Calculated properties

According to r2SCAN+rVV10 shifted to the HSE06 gap, Ca2PaScBi4 (space group P2/m, monoclinic) has a calculated absorption threshold measured from the band-gap energy of 0.29 eV, an absorption threshold for vertical transitions at α = 10 μm⁻¹ of 1.04 eV, an optical absorption coefficient for vertical transitions at a wavelength of 589 nm of 53 per μm and a maximum theoretical PV efficiency for a 0.5-micrometer-thick absorber (direct absorption only) of 7.9 %.
According to r2SCAN+rVV10 shifted to the HSE06 gap, CuAsSe2 (space group Pnma, orthorhombic) has a calculated absorption threshold measured from the band-gap energy of 0.01 eV, an absorption threshold for vertical transitions at α = 10 μm⁻¹ of 1.28 eV, an optical absorption coefficient for vertical transitions at a wavelength of 589 nm of 38 per μm and a maximum theoretical PV efficiency for a 0.5-micrometer-thick absorber (direct absorption only) of 30.1 %.
According to r2SCAN shifted to the HSE06 gap, FeGa2Se4 (space group P-42m, tetragonal) has a calculated absorption threshold measured from the band-gap energy of 0.07 eV, an absorption threshold for vertical transitions at α = 10 μm⁻¹ of 2.95 eV, an optical absorption coefficient for vertical transitions at a wavelength of 589 nm of 0.016 per μm and a maximum theoretical PV efficiency for a 0.5-micrometer-thick absorber (direct absorption only) of 18.3 %.
At the r2SCAN shifted to the HSE06 gap level, Ba2CaReO6 (space group P-1) shows a calculated absorption threshold measured from the band-gap energy of 0.10 eV, an absorption threshold for vertical transitions at α = 10 μm⁻¹ of 1.33 eV, an optical absorption coefficient for vertical transitions at a wavelength of 589 nm of 35 per μm and a maximum theoretical PV efficiency for a 0.5-micrometer-thick absorber (direct absorption only) of 25.7 %.